Computed values

Within DFT-PBEsol, MnCdS2 [Cm] is found to have a minimum first-shell distance around Cd of 2.497 Å and a maximum distance from Cd to its first-shell neighbors of 2.524 Å.